Calculated properties

- zinc-blende SnGe, +3% (001) biaxial strain: WC density of states within about 0.2 eV of the Fermi level 0.074 states/eV per atom, energy relative to the unstrained cell 12.14 meV/atom, mean in-plane stress, positive in tension 2.182 GPa
- LiBeP (P6_3/mmc, No. 194): HSE06, of the electrons alone, at long wavelengths birefringence 0.048, refractive index 2.905
- BaCu2S2 (I4/mmm, No. 139): r2SCAN+rVV10 lowest optical vibration 77 cm⁻¹, highest vibration at Γ, with the longitudinal shift 303 cm⁻¹, frequency of Cu in step with its own copies 106 cm⁻¹
- Ti2MoCN2 (P3m1, No. 156), lattice parameters set to Ti2HfCN2 values: GGA-PBEsol mean distance to the nearest neighbour 2.139 Å, mean distance from the Mo site to its 6 nearest neighbours 2.210 Å
- CsCl-type ZrRu: r²SCAN resistivity at 300 K 6.2 μΩ cm
- Co2C (Pnnm), (100) surface, 8.6 Å film: GGA-PBEsol mean distance to the nearest neighbour 1.870 Å, distance between the film's outermost nuclei 7.304 Å, shortest distance between two atoms 1.844 Å
- LiYCu2P2 (P-3m1, No. 164), pair: Cu Li: PET-MAD, in a cluster expansion on structures that the potential relaxed and DFT didn't disordering temperature by a learned potential's cluster expansion 2840 K, share of antisites at 1000 K by a learned potential's cluster expansion 2.6 %, ordering energy by a learned potential's cluster expansion 78 meV per atom
- Mn2PtTe3I2 (P6_3/mmc, No. 194): r2SCAN+rVV10 largest atomic moment 4.43 μB, magnetisation 0.00 T, lead of parallel spins over the best other order -87 meV per magnetic atom
- Rb2NaAlBi2 (Ibam, No. 72): HSE computed least direct gap 1.06 eV
- InGaS3 (R3c, No. 161), silicon-for-gallium substitution, substitution level 1/8: PET-OMat-S+D3(BJ) (machine-learned potential) substitution energy 0.39 eV
- zinc-blende SiGe, -2.4% (001) biaxial strain: r²SCAN volume 20.7 Å³ per atom
- SbAl3As4 (P-43m, No. 215): GGA-PBEsol density of states within about 0.2 eV of the Fermi level 0.271 states/eV per atom
- CsCl-type cesium bromide, at p = 8 GPa: PBEsol+D3 hole mass (harmonic mean over directions) 0.685 m_e
- K3ZnAlO4 (I222): r²SCAN density 2.73 g/cm³, energy above competing phases 53 meV/atom, cohesive energy 4.13 eV/atom
- rock-salt CsH (Fm-3m): r2SCAN+rVV10 density 3.58 g/cm³, energy above competing phases 6 meV/atom, cohesive energy 1.85 eV/atom [experimental value: density 3.4 g/cm³ (B1), cohesive energy 82 kcal/mol, or 1.78 eV per atom]
- CsAlGeO4 (I-4, No. 82): GGA-PBE energy of formation -2.19 eV per atom
- TaMo2 (I4/mmm, No. 139): GGA-PBEsol volume 16.0 Å³ per atom
- Au2GaAl3 (P-4m2, No. 115): r²SCAN net moment 0.00 μB per atom
- BaLa3Fe4O12 (R32): r2SCAN+U net moment 0.00 μB per atom
- CoPt2PdSi4 (Pm): PET-OMat-S (machine-learned potential) lowest optical phonon at the zone centre (negative if imaginary) 71.31 cm⁻¹
- Zr2ScB6 (R-3m): GGA-PBEsol bulk modulus 235 GPa
- wurtzite BeO (P63mc), at 6 GPa: GGA-PBEsol (remark: without LO-TO splitting) top optical phonon 891 cm⁻¹ [experimental value: BeO (bromellite, P63mc) at ambient pressure: highest zone-centre phonon 1097 cm⁻¹ (Raman)]
- CaInN (P4/nmm, No. 129): r2SCAN+rVV10, from the optical spectrum plasma energy of the free electrons 4.77 eV
- Rb2Te2 (P-62m, No. 189), gap: HSE06, wavelength: 500, thickness: 500: r2SCAN+rVV10 with independent particles and HSE06's gap electronic permittivity by independent particles 4.32
- LiMnPtSi (F-43m, No. 216): r²SCAN density 8.79 g/cm³, energy above competing phases 21 meV/atom, cohesive energy 4.42 eV/atom, states at Fermi level 0.15 per eV per atom
- KNa2BN2 (I4/mmm, No. 139): strained cells' stresses (r2SCAN) longitudinal modulus, as AMSET was given it 61 GPa
- BeB2S4 (I-42m): r²SCAN energy of formation -0.61 eV per atom
- Sr4MnO5 (R-3m): r2SCAN+U energy of formation -2.75 eV per atom
- Hf2TiSb3 (R-3m, No. 166): r2SCAN+rVV10 volume 23.4 Å³ per atom
- Li2NbVO6 (C2, No. 5), nonmagnetic calculation: r2SCAN+U volume 13.5 Å³ per atom
- InAl2N2Sb (I-4m2): PET-OMAD-S (machine-learned potential) energy of formation -0.23 eV per atom
- KPt4Cu (P-6m2, No. 187): r²SCAN density 13.57 g/cm³, cohesive energy 4.73 eV/atom, states at Fermi level 0.60 per eV per atom